Simulation summary

Calculations on orthorhombic VRhIr [Cmcm, #63] with r2SCAN meta-GGA yield an intraband plasma frequency of 4.71 eV, a root-mean-square Fermi velocity of 4.06 ×10⁵ m/s, a ρ$_{0λ}$ product of 9.78 ×10⁻¹⁶ Ω m², a lowest plasma frequency ω$_p$ of 4.22 eV, a maximum plasma frequency of 5.50 eV and an electrical resistivity times electron mean free path (ρ·λ) for transport along the best axis of 7.11 ×10⁻¹⁶ Ω m².